Simulation summary

Q: What does DFT (r2SCAN) give for Li2MgGeS4 [I-4]?
A: The cell volume (Z = 2) is 334.7 Å³.

Q: What does GFN1-xTB (tight binding) give for V5CN4 [I4/m]?
A: The unit-cell volume is 167.3 Å³, the number of formula units Z is 2 and the volume per atom is 8.365 Å³.

Task: estimate the hybrid DFT (HSE06) result for GaIn2BSbP3 [Pmm2].
Answer: cell volume V (Z = 1) 177.6 Å³

Q: What does DFT-PBEsol give for intermetallic Ta7Ni [Im-3m]?
A: The cell volume (16 atoms) is 267.9 Å³ and the volume per atom is 16.74 Å³.

Q: What does r²SCAN+rVV10 give for the sodium praseodymium telluride NaPrTe2 [R-3m]?
A: The cell volume (hexagonal axes) is 399.8 Å³, the number of atoms in the cell is 12 and the volume per atom is 33.32 Å³.

Task: estimate the DFT (r2SCAN) result for the strontium iridium niobium oxide Sr2IrNbO6 [C2/m].
Answer: cell volume V 252.2 Å³, number of formula units Z 2 and volume per atom 12.61 Å³

Q: What does r²SCAN+D3(BJ) give for ordered Ti0.25Hf0.75Se2 [P2/m]?
A: The unit-cell volume is 291.7 Å³ and the number of atoms in the cell is 12.

Q: What does DFT (r2SCAN) give for ordered Zn0.5Cd0.5Se [Cm]?
A: The volume of the unit cell is 410.8 Å³ and the number of atoms in the cell is 16.

Q: What does DFT-PBEsol give for Ga3AlSb4 [Pmm2]?
A: The unit cell volume (8 atoms) is 229.5 Å³.

Task: estimate the r²SCAN+rVV10 result for the rubidium sodium holmium chloride Rb2NaHoCl6 [I4/m].
Answer: unit cell volume (20 atoms) 572.2 Å³

Task: estimate the DFT-PBEsol result for Mn2PdAu3 [Cmmm].
Answer: unit cell volume (Z = 2) 186.4 Å³ and volume per atom 15.53 Å³

Task: estimate the rVV10 result for W2O2I7Br [P1].
Answer: volume of the conventional unit cell 370.1 Å³, number of formula units Z 1 and volume per atom 30.84 Å³

Q: What does MACE-MPA-0 (machine-learned potential) give for the cobalt boride CoB [I41/amd]?
A: The unit cell volume (Z = 8) is 125.7 Å³.

Task: estimate the MACE-MPA-0 (machine-learned potential) result for Ga2SiGeO6 [P31m].
Answer: unit cell volume (10 atoms) 125.4 Å³

Q: What does DFT (r2SCAN) give for CuAsO [Pnma]?
A: The volume of the unit cell (12 atoms) is 177.3 Å³ and the volume per atom is 14.78 Å³.

Q: What does OFR2 give for YScAu [I4mm]?
A: The cell volume V is 141.5 Å³, the number of atoms in the cell is 6 and the volume per atom is 23.58 Å³.

Q: What does DFT (LDA) give for SiP [R-3m]?
A: The conventional cell volume (hexagonal axes, Z = 6) is 232.1 Å³.

Q: What does DFT (r2SCAN) give for intermetallic PrNi2Pd2Al [Cmmm]?
A: The unit-cell volume is 194.4 Å³, the number of formula units Z is 2 and the volume per atom is 16.20 Å³.

Q: What does PET-OMAD-S (machine-learned potential) give for intermetallic WMo [Cmmm]?
A: The unit cell volume is 62.12 Å³ and the number of formula units Z is 2.

Task: estimate the r²SCAN+rVV10 result for Y6As5Te [C2/m].
Answer: volume of the unit cell 603.4 Å³ and number of formula units Z 2

Q: What does hybrid DFT (HSE06) give for the calcium magnesium selenide CaMgSe2 [P3m1]?
A: The unit cell volume (Z = 1) is 108.1 Å³ and the volume per atom is 27.03 Å³.

Task: estimate the PET-OMAD-S+D3(BJ) (machine-learned potential) result for scheelite WCaO4.
Answer: volume of the unit cell 298.5 Å³, number of atoms in the cell 24 and volume per atom 12.44 Å³

Q: What does DFT (r2SCAN) give for the lithium manganese chromium sulfide LiMnCrS3 [R3c]?
A: The volume of the conventional unit cell (hexagonal axes, 36 atoms) is 567.0 Å³.

Task: estimate the HSE06+D3 result for In3CuSb2Te2 [P-4m2].
Answer: cell volume V (Z = 1) 249.4 Å³

Q: What does hybrid DFT (HSE06) give for Al(CO3)(OH)·H2O [Pc]?
A: The conventional cell volume (20 atoms) is 175.2 Å³.

Task: estimate the PET-OMat-S (machine-learned potential) result for Rb2PdS2 [Cmc21].
Answer: unit-cell volume 559.9 Å³, number of atoms in the cell 20 and volume per atom 28.00 Å³

Task: estimate the DFT (r2SCAN) result for intermetallic Y3Rh2Ga [P4/mmm].
Answer: unit cell volume 125.5 Å³ and number of formula units Z 1

Task: estimate the N12 result for Sr2ZnAsBi [Cmc21].
Answer: cell volume V 605.8 Å³ and number of formula units Z 4

Q: What does DFT (r2SCAN) give for FeMn2Si2 [Immm]?
A: The conventional cell volume is 126.1 Å³ and the number of atoms in the cell is 10.

Task: estimate the DFT (r2SCAN) result for the cesium lithium phosphide CsLi2P [Pmmn].
Answer: cell volume V (Z = 2) 201.7 Å³

Task: estimate the PW91 result for the hafnium nitride HfN [P-6m2].
Answer: unit-cell volume 24.16 Å³, number of formula units Z 1 and volume per atom 12.08 Å³

Task: estimate the PET-MAD-S 1.6 (machine-learned potential) result for the cadmium aluminum oxide CdAl2O4 [P21/m].
Answer: unit cell volume (Z = 2) 143.9 Å³